Computed values

Formula; Space group; Functional; Cell volume [Å³]; Number of formula units Z
Hf1 Ru1 Si1; P-62m; PET-MAD-S 1.6 (machine-learned potential); 139.6; 3